Computed values

cubic titanium disulfide by PET-OMat-S (machine-learned potential) -> cell volume 948.9 Å³, number of atoms in the cell 48
KSbO3 [Fd-3m] by r2SCAN+rVV10 -> volume of the conventional unit cell 1148 Å³, number of atoms in the cell 80